Computed values

| formula | space group | method | remark | result |
|---|---|---|---|---|
| lanthanum titanium arsenide (LaTiAs2) | Pbcm | r2SCAN+rVV10 | the magnetic order is undecided | net magnetisation 0.00 μB per formula unit |
| MnScCr2Te6 | P-31m | r2SCANh | the magnetic order is undecided | magnetic moment per formula unit 10.41 μB |
| Be3SeS2 | Cc | HSE06 | - | total magnetic moment 0.00 μB/formula unit |
| intermetallic Gd5Bi3 | P6_3/mcm | r2SCAN+rVV10 | - | total spin moment 0.00 μB/formula unit |
| TiGe8As7Te20 | P1 | r2SCAN+rVV10 | the magnetic order is undecided | magnetic moment 1.00 μB per formula unit |
| Cs3Co2TaO8 | P-3m1 | r2SCAN+U | - | net moment per formula unit 0.00 μB |
| FeCoNi | I4mm | PBEsol | - | magnetic moment 4.77 μB per formula unit |
| lead iron tantalum oxide (Pb2FeTaO6) | P4/mmm | r2SCAN | not the ground state | magnetic moment per formula unit 4.78 μB |
| silver bismuth osmium fluoride (Ag8Bi7OsF32) | C2/m | r2SCAN0 | - | net moment per formula unit 1.00 μB |
| silver copper aluminum sulfide (AgCuAl2S4) | I-42m | HSE06 | - | total spin moment 0.00 μB per formula unit |
| columbite Nb2NiO6 | - | BEEF-vdW | in its own antiferromagnetic order | total magnetic moment 0.00 μB/formula unit |
| barium manganese sulfide (BaMnS2) | Pnma | r2SCAN | - | net moment per formula unit 0.00 μB |
| FeIr2 | P21/m | r2SCAN | - | total spin moment 0.00 μB/formula unit |
| intermetallic GdAgCu5 | R-3m | PBE+U | another spin order may be lower | magnetic moment 7.41 μB/formula unit |
| manganese titanium oxide (MnTiO4) | Pmmm | r2SCAN+U | - | net magnetic moment 0.00 μB per formula unit |
| barium niobium nitride (Ba5NbN5) | Pbcm | r2SCAN | - | net magnetisation 0.00 μB per formula unit |
| magnesium molybdenum oxide (MgMo2O4) | Fd-3m | r2SCAN+U+rVV10 | - | total magnetic moment 0.00 μB per formula unit |
| intermetallic Fe2Al | Cmmm | PBEsol | - | magnetic moment 0.00 μB/formula unit |
| strontium copper gallium silicide (Sr4CuGaSi2) | Amm2 | r2SCAN+rVV10 | - | total spin moment 0.78 μB per formula unit |
| gadolinium cobalt nickel boride (GdCo2Ni2B) | Cmm2 | r2SCAN | the magnetic order is undecided | net magnetic moment 4.97 μB per formula unit |
| thallium iron chloride (Tl6Fe3Cl14) | P1 | r2SCAN+U+rVV10 | - | net magnetic moment 4.00 μB per formula unit |
| zirconium niobium oxide (ZrNb4O8) | P-6m2 | r2SCAN | - | total magnetic moment per formula unit 0.00 μB |
| intermetallic Pd2In | Pnma | r2SCAN | - | net moment per formula unit 0.00 μB |
| tungsten manganese telluride (WMn3Te8) | R-3m | HSE06 | another spin order may be lower | total magnetic moment 11.45 μB/formula unit |
| intermetallic ZrPd6Tl | P4/mmm | r2SCAN | - | magnetic moment per formula unit 0.00 μB |
| intermetallic Mg2HfRh3 | P-3m1 | r2SCAN | - | total magnetic moment 0.00 μB/formula unit |
| Al8Mg8LaCaSrCsN16 | I-4 | r2SCAN | - | total magnetic moment 0.00 μB per formula unit |
| Zn2Sb2O7 | C2/c | r2SCAN | - | total magnetic moment per formula unit 0.00 μB |
| uranium palladium carbide (U2PdC2) | I4/mmm | LDA | - | total magnetic moment 2.26 μB/formula unit |
| titanium manganese telluride (TiMnTe4) | P-3m1 | LDA | - | magnetic moment per formula unit 2.67 μB |
| Ti4As3 | I-43d | r2SCAN | - | net magnetic moment 0.00 μB per formula unit |
| YTa3Os2B4 | Pmmm | PBE | - | magnetic moment 0.00 μB per formula unit |